According to HSE06, copper cadmium tin telluride (Cu2CdSnTe4) in I-42m, tetragonal has a heat of formation of -0.35 eV atom⁻¹.
According to r2SCAN, the Fe-Pt compound FePt in C2/m, monoclinic has a CIELAB lightness of 81, an a* coordinate in CIELAB color space of 3, a CIE 1976 b* coordinate of 0.00 and a CIELAB chroma C* of 3.
According to r2SCAN, the (0001) surface of iron cobalt nickel boride (Fe3Co14Ni6B6) in R-3m, rhombohedral (remark: on (0001), O next to Co, H to Co and Fe) has a ΔE‡_diss(H2O*, r²SCAN) of 0.70 eV and a TS energy for H2O bond scission calculated with the r2SCAN meta-GGA of -0.01 eV.
According to a dielectric-dependent hybrid + SOC, the interface of KTa0.5Nb0.5O3 with silver tantalate, coherently strained to (001)-oriented SrTiO3 has a valence band offset of KTa0.5Nb0.5O3 with respect to AgTaO3 of -0.663 eV, a computed band gap Eg of KTa0.5Nb0.5O3 of 3.378 eV and a computed band gap Eg of AgTaO3 of 3.285 eV.